{"formula": "Hf2Ni2Si3", "sg": "Cmcm", "xc": "r2SCAN", "unit cell volume (Z = 4) [Å³]": 401.0}
{"formula": "La3Tl2Ga", "sg": "P-3m1", "xc": "r2SCAN+SOC", "unit cell volume (6 atoms) [Å³]": 178.8}